Calculated properties

At the DFT (PBEsol) level, La4SbP3 (space group Pm-3m, no. 221) shows a ΔHf of -1.4 eV per atom.
According to revPBE+D3(BJ), RbO3F (space group R3m, no. 160) has a ΔHf of -0.5 eV per atom.
According to PBE+rVV10L, Hf2Zr2S7Se (space group Cm) (remark: doubtful: it includes the strain energy of another functional's geometry) has a ΔHf of -1.6 eV per atom.
According to DFT (r2SCAN), NiTeSe (space group P-3m1, no. 164) has a ΔHf of -0.2 eV per atom.
At the DFT (r2SCAN) level, CoGa2 (space group P4/mmm, no. 123) shows a ΔHf of -0.2 eV per atom.
According to DFT (r2SCAN), YPd7As2 (space group I4/mmm, no. 139) has a ΔHf of -0.6 eV per atom.
According to DFT (PBE), B2 TmTl has a ΔHf of -0.3 eV per atom.
According to LAK, CoAgAl3 (space group P3m1, no. 156) (remark: doubtful: it includes the strain energy of another functional's geometry) has a ΔHf of -0.1 eV per atom.
According to DFT (PBE), magnesium thioaluminate (MgAl2S4) (space group R-3m, no. 166) has a ΔHf of -1.2 eV per atom.
According to DFT (r2SCAN), CaCoC (space group P4_2/mmc, no. 131) has a ΔHf of 0.1 eV per atom.
According to r2SCAN+rVV10, InCrBr3 (space group C2/c, no. 15) has a ΔHf of -0.9 eV per atom.
According to PBE+U, Rb2NiAs2O7 (space group P2_12_12, no. 18) has a ΔHf of -1.8 eV per atom.